Simulation summary

- Hf3InO in Cmcm: GGA-PBEsol unit cell volume 345.1 Å³, number of formula units Z 4
- Ca2WPN5 in Ima2: r²SCAN unit cell volume (36 atoms) 429.5 Å³